{"formula": "monoclinic SiAs", "sg": "C2/m", "case": "self-trapped hole", "xc": "r²SCAN+rVV10", "remark": "no self-trapped carrier was found", "energy gain of the trapped state over the delocalized state [eV]": 0.00}
{"formula": "AgIrS2O8", "sg": "C2/m, #12", "case": "electron self-trapping", "xc": "DFT-r2SCAN", "energy gain of the trapped state over the delocalized state [eV]": 0.82, "Ec − Et [eV]": 1.98, "structural distortion energy ΔE_dist [eV]": 1.16, "hopping barrier [eV]": 0.38}
{"formula": "C7H10N2", "sg": "P21/c, #14", "case": "self-localized hole", "xc": "r²SCAN+rVV10", "energy gain of the trapped state over the delocalized state [eV]": 0.33, "energy level above the valence band maximum [eV]": 0.83, "structural distortion energy ΔE_dist [eV]": 0.50, "hopping barrier [eV]": 0.18}
{"formula": "TiMg4N4", "sg": "P-1, #2", "case": "self-localized hole", "xc": "DFT-r2SCAN", "energy gain of the trapped state over the delocalized state [eV]": 0.30, "energy level above the valence band maximum [eV]": 0.89, "structural distortion energy ΔE_dist [eV]": 0.59}
{"formula": "DyNiBi", "sg": "F-43m", "case": "self-trapped electron", "xc": "DFT-r2SCAN", "remark": "no self-trapped carrier was found", "energy gain of the trapped state over the delocalized state [eV]": 0.00}
{"formula": "Au3NbTe4", "sg": "P-43m", "case": "self-trapped electron", "xc": "r²SCAN+rVV10", "remark": "no self-trapped carrier was found", "energy gain of the trapped state over the delocalized state [eV]": 0.00}
{"formula": "Bi2SrO6", "sg": "P-31m, #162", "case": "self-localized hole", "xc": "DFT-r2SCAN", "energy gain of the trapped state over the delocalized state [eV]": 0.58, "energy level above the valence band maximum [eV]": 1.54, "structural distortion energy ΔE_dist [eV]": 0.96, "hopping barrier [eV]": 0.15}
{"formula": "cesium tetrathioarsenate", "sg": "Pnma, #62", "case": "electron self-trapping", "xc": "r²SCAN+rVV10", "energy gain of the trapped state over the delocalized state [eV]": 0.60, "Ec − Et [eV]": 1.52, "structural distortion energy ΔE_dist [eV]": 0.92, "hopping barrier [eV]": 0.35}
{"formula": "Cs2RbGe2Br7", "sg": "C2/m", "case": "self-trapped hole", "xc": "r²SCAN+rVV10", "remark": "no self-trapped carrier was found", "energy gain of the trapped state over the delocalized state [eV]": 0.00}
{"formula": "rhombohedral BiAlO3", "sg": "R3c", "case": "self-trapped hole", "xc": "DFT-r2SCAN", "energy gain of the trapped state over the delocalized state [eV]": 0.39, "energy level above the valence band maximum [eV]": 1.13, "structural distortion energy ΔE_dist [eV]": 0.74}
{"formula": "zircon-type cerium(IV) orthosilicate", "case": "electron self-trapping", "xc": "DFT-r2SCAN", "energy gain of the trapped state over the delocalized state [eV]": 0.44, "Ec − Et [eV]": 0.95, "structural distortion energy ΔE_dist [eV]": 0.51, "hopping barrier [eV]": 0.12}
{"formula": "lanthanum silver oxysulfide", "sg": "P4/nmm, #129", "case": "electron self-trapping", "xc": "DFT-r2SCAN", "remark": "The perfect crystal gains by a distortion that a defect or a carrier set off in another calculation, so it is probably unstable at 0 K, and these numbers are for the undistorted form; no self-trapped carrier was found", "energy gain of the trapped state over the delocalized state [eV]": 0.00}
{"formula": "KBOF2", "sg": "P21/c, #14", "case": "self-localized hole", "xc": "DFT-r2SCAN", "energy gain of the trapped state over the delocalized state [eV]": 1.57, "energy level above the valence band maximum [eV]": 3.69, "structural distortion energy ΔE_dist [eV]": 2.12}
{"formula": "Sn3Ba2O8", "sg": "C2/m, #12", "case": "electron self-trapping", "xc": "DFT-r2SCAN", "remark": "no self-trapped carrier was found", "energy gain of the trapped state over the delocalized state [eV]": 0.00}
{"formula": "BaGeSi3O9", "sg": "P-6c2", "case": "self-trapped hole", "xc": "DFT-r2SCAN", "energy gain of the trapped state over the delocalized state [eV]": 0.69, "energy level above the valence band maximum [eV]": 1.96, "structural distortion energy ΔE_dist [eV]": 1.27, "hopping barrier [eV]": 0.08}